Computed values

compound & space group & theory & remark & ratio of bulk to shear moduli (K/G) & longitudinal sound velocity [km/s] & transverse acoustic velocity [km/s] & average speed of sound [km/s] & Debye temp. [K] & minimum lattice thermal conductivity κ$_{min}$ [W/mK] \\
\hline
cubic La$_2$SnZn & Fm$\bar{3}$m & r²SCAN & metallic, and in good metals electrons carry most of the heat & 2.36 & 3.57 & 1.86 & 2.08 & 202 & 0.43 \\
rhombohedral La2NiMnO6 & R-3 & r2SCAN+U & - & 2.63 & 6.22 & 3.12 & 3.50 & 460 & 1.4 \\
monoclinic As$_2$OTi$_6$ & C2/m & r²SCAN & metallic, and in good metals electrons carry most of the heat & 1.97 & 6.80 & 3.74 & 4.17 & 508 & 1.3 \\
orthorhombic Cu$_2$K$_3$O$_4$ & Cmcm & r²SCAN & - & 2.47 & 4.50 & 2.31 & 2.59 & 303 & 0.78 \\
GaAl3N4 & Cm & r²SCAN & - & 1.63 & 9.68 & 5.62 & 6.24 & 844 & 2.4 \\
tetragonal InSc$_2$Si$_2$ & P4/mbm & r²SCAN & metallic, and in good metals electrons carry most of the heat & 1.56 & 6.12 & 3.60 & 3.99 & 448 & 1.1 \\
monoclinic CoMnS$_4$ & P2$_1$/c & r²SCAN & - & 1.28 & 6.79 & 4.20 & 4.63 & 569 & 1.4 \\
orthorhombic Rh$_5$V & Cmmm & r²SCAN & metallic, and in good metals electrons carry most of the heat & 1.76 & 6.48 & 3.68 & 4.10 & 512 & 1.4 \\
Mg5Ag4Au & P4/mmm & r²SCAN & metallic, and in good metals electrons carry most of the heat & 2.37 & 4.10 & 2.13 & 2.38 & 271 & 0.68 \\
trigonal Co$_3$GaMn$_2$ & P$\bar{3}$m1 & r²SCAN & metallic, and in good metals electrons carry most of the heat & 1.65 & 6.13 & 3.55 & 3.94 & 518 & 1.4 \\
monoclinic C$_{12}$H$_4$B$_2$Br$_2$Cl$_4$ & C2/c & r2SCAN+rVV10 & - & 1.97 & 3.04 & 1.67 & 1.87 & 228 & 0.60 \\
monoclinic CuF$_6$Sn & C2/c & r²SCAN & - & 1.58 & 3.98 & 2.33 & 2.59 & 329 & 0.88 \\
orthorhombic Au$_3$InMg$_2$Y$_3$ & Amm2 & r²SCAN & metallic, and in good metals electrons carry most of the heat & 2.61 & 3.86 & 1.95 & 2.18 & 229 & 0.54 \\
MnPd6Al & P4/mmm & r²SCAN & metallic, and in good metals electrons carry most of the heat & 3.35 & 4.84 & 2.24 & 2.52 & 307 & 0.87 \\
PdRuF6 & P-31c & r²SCAN & - & 2.13 & 3.89 & 2.09 & 2.33 & 296 & 0.81 \\
monoclinic Mg$_2$Ni$_3$O$_8$ & C2/m & r2SCAN+U & - & 2.53 & 7.23 & 3.68 & 4.12 & 577 & 1.8 \\